DFT results

At the r2SCAN level, Bi2FeAlO6 (space group R3, no. 146) (remark: not the ground state) shows a unit cell volume (hexagonal axes) of 355.1 Å³, a number of atoms in the cell of 30 and a volume per atom of 11.84 Å³. According to PBEsol, Zn2HfGeO6 (space group R3, no. 146) has a cell volume V (hexagonal axes, Z = 6) of 637.4 Å³ and a volume per atom of 10.62 Å³. According to vdW-DF-C09, Rb2LiBi (space group Cmcm, no. 63) has a unit cell volume of 635.8 Å³, a number of atoms in the cell of 16 and a volume per atom of 39.74 Å³. According to PBE, Li2Hg2Sn2Sb3As (space group Fmm2) has a volume of the unit cell (40 atoms) of 1174 Å³.